Simulation summary

[DFT-r2SCAN] Mg2ReH6 in Fm-3m: cell volume V = 308.9 Å³, number of atoms in the cell = 36, volume per atom = 8.580 Å³